Computed values

B1 magnesium selenide | a fit to the RPA's screening (on r2SCAN's bands) | screening wavenumber: 1.23 Å⁻¹